Simulation summary

Formula & Symmetry & Theory & Result \\
\hline
tetragonal SnPtCa & P4/nmm & r²SCAN+rVV10 & conventional cell volume (6 atoms) 144.2 Å³; volume per atom 24.04 Å³ \\
hexagonal Be4MoPa & P-6m2 & rev-vdW-DF2 & unit-cell volume (Z = 2) 150.1 Å³; volume per atom 12.51 Å³ \\
cubic PuP & Fm-3m & DFT-r2SCAN & conventional cell volume 187.6 Å³; number of formula units Z 4 \\
Ti6In2C & Fm-3m & DFT-r2SCAN & unit cell volume (Z = 4) 598.3 Å³ \\